First-principles data

| compound | symmetry | case | method | remark | result |
|---|---|---|---|---|---|
| tantalum vanadium boride Ta3V3B4 | Amm2 | - | DFT-r2SCAN | - | average volume per atom 11.2 Å3/atom |
| Ta3NbCo8 | P3m1 | Cu substituting for Co (site 3 of 4), 1 in 24 | DFT-r2SCAN | doubtful | total spin moment per cell 41.8 μB |
| lanthanum niobium oxide La3NbO7 | Cmcm | V_O center, site 16h at 0.12 0.31 0.53 | r2SCAN with HSE06 band edges | further charges may be stable; The perfect crystal gains by a distortion that a defect or a carrier set off in another calculation, so it is probably unstable at 0 K, and these numbers are for the undistorted form | emission bandwidth at 300 K for hole capture by a center of charge +1 0.58 eV |
| Cr2S3 (chromium sesquisulfide) | P21/m | - | DFT-r2SCAN | - | average net Bader charge per Cr atom 1.38 e; average net Bader charge per S atom -0.92 e |
| Zr3Zn4Sn2 intermetallic | C2/m | - | DFT-r2SCAN | - | average QTAIM atomic volume of Zr 16.4 Å3; average QTAIM atomic volume of Zn 16.8 Å3; average QTAIM atomic volume of Sn 26.3 Å3 |
| LiBO2 (lithium metaborate) | I-42d | Mn_Li center | r2SCAN with HSE06 band edges | further charges may be stable | no. of unpaired electrons for defect charge +3 3; no. of unpaired electrons for defect charge +2 4; no. of unpaired electrons for defect charge +1 5; no. of unpaired electrons for defect charge 0 4; no. of unpaired electrons for defect charge -2 4; no. of unpaired electrons for defect charge -3 3 |
| Sr2V0.467Ir0.533O4 | I4/mmm | configurationally random alloy | r2SCAN+U | One of its two starts of the spins gave no result, and may have been far lower, so its energies are only upper limits | average magnitude of the local Ir spin moment (atomic spheres) 0.26 μB; average magnitude of the local V spin moment (atomic spheres) 0.54 μB |
| Hg3(PO4)Cl | P213 | - | DFT-r2SCAN | - | band gap pressure coefficient 41.9 meV/GPa; calculated volumetric deformation potential of the energy gap -2.98 eV; calculated rate of change of the minimum vertical gap with the natural logarithm of volume -2.99 eV; bulk modulus of elasticity 71.1 GPa |
| SrScP | - | (100) film, about 10 Å thick (on the ordered crystal's own axes), with Zr for the outermost Sc | DFT-r2SCAN | - | density of states within about 0.2 eV of the Fermi energy 0.879 states/eV per atom |
| M'-type thulium tantalate(11-1) surface | - | O termination above 2 O, from the bulk band edges | DFT-r2SCAN | 4f levels left out | surface ionization potential (IP) 7.65 eV |
| Y2AgGa intermetallic | Amm2 | - | DFT-HSE06 | - | density of states within about 0.2 eV of the Fermi energy 0.603 states/eV per atom; average Fermi velocity 3.845 10⁵ m/s; shear modulus (VRH average) 32.05 GPa; Young's modulus (Voigt–Reuss–Hill average) 82.75 GPa; Poisson's ratio (Hill) 0.291; longitudinal wave velocity of the polycrystalline aggregate 4.242 km s⁻¹ |
| YFe5B2 | Immm | - | PBEsol+DMFT at 600 K with a fixed double counting | - | magnetic-ion character at the poorer band edge in DMFT, set to 0 if gapless or if a wide band determines the gap 0.00 %; site-averaged persistent magnetic moment μ_Fe in DMFT 1.32 μB |